Simulation summary

## CrSb2 (Pnnm)
PBE results
remark: not the ground state
unit cell volume (Z = 2): 142.2 Å³

## C5Fe2GeTi5 (P4/mmm, #123)
PBEsol results
volume of the conventional unit cell: 135.7 Å³
number of atoms in the cell: 13